DFT results

According to r2SCAN+U, KCoO2 (I-42d) has an effective hole mass parallel to the ab plane of 5.7 mₑ and a hole effective mass along [001] of 4.7 mₑ.
At the r2SCAN+rVV10 level, C10H4O9Sr2 (C2/c) shows a hole mass along the b-axis of 5.7 mₑ, an effective hole mass 5° away from the [10−1] direction of 13 mₑ and an effective hole mass 2° away from the [101] direction of 18 mₑ.
At the r2SCAN+rVV10 level, C30H32N2 (P-1) shows a mh at 4° to [100] of 27 mₑ.
At the DFT (r2SCAN) level, Rb2SnTe3O12 (R-3m) shows an effective hole mass parallel to the ab plane of 4.9 mₑ and a hole effective mass along [001] of 2.3 mₑ.
According to r2SCAN+rVV10, C12H13N3O5 (P-1) has an effective hole mass 13° away from the [011] direction of 6.2 mₑ and an effective hole mass 8° away from the [01−1] direction of 33 mₑ.
According to DFT (r2SCAN), CaPd3O6 (Cmmm) has a hole effective mass along [001] of 0.61 mₑ, a hole mass along the b-axis of 14 mₑ and an effective mass of holes in the a direction of 19 mₑ.
At the r2SCAN+U level, Co2Fe3V(PO4)6 (P1) shows a hole effective mass at 5° from the normal to the ac plane of 7.2 mₑ, an effective hole mass along a direction tilted 5° from the c axis of 9.6 mₑ and an effective hole mass along a direction tilted 15° from the normal to the b–c plane of 21 mₑ.
According to r2SCAN+rVV10, C12H12Cl2GaN (P21) has an effective hole mass 12° away from the [101] direction of 21 mₑ.
According to r2SCAN+rVV10, CsK3In2Cl6 (C2/m) has an effective hole mass along a direction tilted 18° from the c axis of 9.4 mₑ, a hole mass along the b-axis of 10 mₑ and an effective hole mass along a direction tilted 18° from the normal to the b–c plane of 15 mₑ.
At the r2SCAN+rVV10 level, Ba6Bi2AsN (P21/c) shows an effective hole mass along the ab-plane normal of 0.73 mₑ, a hole mass along the b-axis of 1.1 mₑ and an effective mass of holes in the a direction of 1.3 mₑ.
At the r2SCAN+rVV10 level, ordered AlSb0.5As0.5 (P-4m2) shows an effective hole mass parallel to the ab plane of 0.32 mₑ and a hole effective mass along [001] of 0.50 mₑ.
According to r2SCAN+rVV10, BaSrMgP2 (Cmc21) has an effective mass of holes in the a direction of 0.40 mₑ, a hole mass along the b-axis of 1.8 mₑ and a hole effective mass along [001] of 2.0 mₑ.
At the DFT (r2SCAN) level, potassium chlorate(V) (Pnma) shows a hole mass along the b-axis of 7.8 mₑ, a hole effective mass along [001] of 9.3 mₑ and an effective mass of holes in the a direction of 35 mₑ.
According to DFT (r2SCAN), CaBiO(PO4) (P-1) has an effective hole mass along a direction tilted 10° from the c axis of 1.2 mₑ, an effective hole mass 12° away from the [1−10] direction of 1.8 mₑ and an effective hole mass along a direction tilted 27° from the normal to the b–c plane of 6.2 mₑ.
According to r2SCAN+U+rVV10, CdCoCl4 (C2/m) has a hole mass along the b-axis of 0.91 mₑ, an effective hole mass 10° away from the [10−1] direction of 12 mₑ and an effective hole mass along a direction tilted 30° from the normal to the a–b plane of 19 mₑ.
At the DFT (r2SCAN) level, KGaO2 (Pbca) shows a hole mass along the b-axis of 6.7 mₑ, an effective mass of holes in the a direction of 12 mₑ and a hole effective mass along [001] of 12 mₑ.
At the DFT (r2SCAN) level, MgMnZrS4 (Imma) shows an effective mass of holes in the a direction of 0.69 mₑ, a hole mass along the b-axis of 1.3 mₑ and a hole effective mass along [001] of 3.2 mₑ.
At the r2SCAN+rVV10 level, C6H8O3 (P21/c) shows a mh at 4° to [100] of 2.4 mₑ, a hole mass along the b-axis of 17 mₑ and an effective hole mass along a direction tilted 4° from the normal to the a–b plane of 24 mₑ.
At the r2SCAN+rVV10 level, Cs3AgMg2Cl8 (P-3m1) shows an effective hole mass parallel to the ab plane of 6.0 mₑ.
According to r2SCAN+rVV10, KSnP (R3m) has an effective hole mass parallel to the ab plane of 3.4 mₑ and a hole effective mass along [001] of 0.19 mₑ.
At the r2SCAN+rVV10 level, HgCl2·H2O (Cmc21) shows a hole effective mass along [001] of 0.99 mₑ, a hole mass along the b-axis of 6.3 mₑ and an effective mass of holes in the a direction of 12 mₑ.
According to DFT (r2SCAN), BiMg2ScO6 (R3) has an effective hole mass parallel to the ab plane of 5.3 mₑ and a hole effective mass along [001] of 3.5 mₑ.
At the DFT (r2SCAN) level, CuIrF6 (C2/c) shows an effective hole mass 18° away from the [10−1] direction of 4.2 mₑ, an effective hole mass 17° away from the [101] direction of 18 mₑ and a hole mass along the b-axis of 23 mₑ.
According to DFT (r2SCAN), Zr2RuPdSb2 (I-42d) has an effective hole mass parallel to the ab plane of 0.74 mₑ and a hole effective mass along [001] of 0.78 mₑ.